Calculated properties

crystal & space group & case & method & result \\
\hline
(100)-oriented tetragonal Hg3STe2 surface & No. 119 & 8.9 Å thick film & r2SCAN meta-GGA & surface electron affinity 4.57 eV \\
Ag2ScPd2 & C2/m & - & WC & density of states within about 0.2 eV of the Fermi level 0.507 states/eV per atom \\
P63/mmc Co(0001) on a P-6m2 WN(0001) substrate, lattice match 2 & - & - & r²SCAN+rVV10 & work of separation 5.73 J/m²; shortest distance across 2.35 Å; contact potential -0.290 eV \\
orthorhombic YCoO3 & No. 62 & conduction electrons & r²SCAN+U + spin-orbit coupling & highest power factor over relaxation time (300 K) 27 ×10¹⁰ W/(m K² s); highest power factor over relaxation time (600 K) 61 ×10¹⁰ W/(m K² s); highest power factor over relaxation time (900 K) 84 ×10¹⁰ W/(m K² s) \\
tetragonal BaMgAlSi2 & No. 119 & - & r2SCAN meta-GGA & interband ε2 (0.5 eV) 19; interband ε2 (0.75 eV) 19; interband ε2 (1 eV) 20; interband ε2 (1.25 eV) 13; interband ε2 (1.5 eV) 14; interband ε2 (2 eV) 17 \\
(101)-oriented tetragonal Tm3Al2 surface & No. 136 & top layer Tm, then Al & r2SCAN meta-GGA & work function 3.41 eV \\
orthorhombic PbTi2O5 & No. 59 & conduction electrons & r²SCAN + spin-orbit coupling & Seebeck coefficient at 600 K (doping 1e+18 per cm³) -699 μV/K; Seebeck coefficient at 600 K (doping 1e+19 per cm³) -501 μV/K; Seebeck coefficient at 600 K (doping 1e+20 per cm³) -303 μV/K; Seebeck coefficient at 600 K (doping 1e+21 per cm³) -108 μV/K \\
NaPd5Si2 & Immm & (011) surface & r2SCAN meta-GGA & work function 3.35 eV \\
monoclinic PdHBr4 & No. 15 & - & HSE06 hybrid DFT & computed least direct gap 0.25 eV \\
orthorhombic Fe3Ni3Al2 & No. 47 & - & r2SCAN meta-GGA & states at the Fermi level 0.66 per eV per atom \\
monoclinic CeAc2PaN4 & No. 10 & - & r2SCAN meta-GGA & formation energy -1.56 eV per atom \\
tetragonal GaGe2Sb & No. 122 & - & r²SCAN+rVV10 & density 5.44 g/cm³; energy above competing phases 111 meV/atom; cohesive energy 3.48 eV/atom \\